crystal & space group & theory & remark & energy of mixing from KI and LiI in the Fm-3m structure [meV/atom] \\
\hline
tetragonal KLiI$_2$ & #123 & DFT (PBE) & doubtful: the cell and its end members may not have kept one structure & 104.3 \\